Computed values

compound, space group, functional, result
tetragonal Zr2AsN, "P4/mmm, no. 123", PET-OMAD-S (machine-learned potential), cell volume (Z = 1) 64.36 Å³
orthorhombic Ba4SeTe3, "Pmmm, no. 47", r²SCAN0+SOC, unit cell volume 335.9 Å³; number of formula units Z 1; volume per atom 41.99 Å³
LiLuF4, I41/a, PET-MAD-S 1.6 (machine-learned potential), unit cell volume 273.7 Å³; number of atoms in the cell 24
tetragonal Sn3Cd3Se5Te, "P4mm, no. 99", PET-OMAD-S (machine-learned potential), unit cell volume (Z = 1) 301.6 Å³; volume per atom 25.14 Å³
rhombohedral Ta3Al2C3Si2, "R3m, no. 160", PET-OMAD-S (machine-learned potential), "unit-cell volume (hexagonal axes, Z = 3) 381.2 Å³; volume per atom 12.71 Å³"
LiGeSeS, P-1, r²SCAN+D4, conventional cell volume (Z = 6) 533.5 Å³; volume per atom 22.23 Å³
trigonal Sr2CaO3, "P-3m1, no. 164", DFT (LDA), cell volume (Z = 1) 91.09 Å³
tetragonal Ga2AlPAs2, "I-4m2, no. 119", DFT-r2SCAN, cell volume 265.3 Å³; number of formula units Z 2
monoclinic ordered Sn0.125Ge0.875S0.125Se0.625Te0.25, "Pm, no. 6", rev-vdW-DF2, volume of the unit cell 397.1 Å³; number of atoms in the cell 16
CrSi2, Fddd, optB88-vdW, unit cell volume (Z = 8) 288.9 Å³; volume per atom 12.04 Å³
tetragonal Ni3Al2Si, "P4/mmm, no. 123", DFT-r2SCAN, unit cell volume (Z = 1) 68.58 Å³
Mn6Fe3NiGa2, I-4m2, DFT-r2SCAN, volume of the unit cell 305.3 Å³; number of formula units Z 2; volume per atom 12.72 Å³